Formula	Space group	Method	Result
Sr2CoFeO6	No. 139	r²SCAN+U	Sr 4d PDOS at E_F (states/eV/Sr atom) 0.003; Co 3d PDOS at E_F (states/eV/Co atom) 0.095; Fe 3d PDOS at E_F (states/eV/Fe atom) 0.10; O 2p PDOS at E_F (states/eV/O atom) 0.15
Hf3Zr3CoAl2	No. 189	r²SCAN	Zr quadrupolar coupling magnitude 37.4 MHz; highest NQR transition frequency for Zr 10.9 MHz; V_zz at the Co nucleus 9.72 ×10²¹ V/m²; η_Q(Co) 0.00; Co quadrupolar coupling magnitude 98.7 MHz; highest NQR transition frequency for Co 21.1 MHz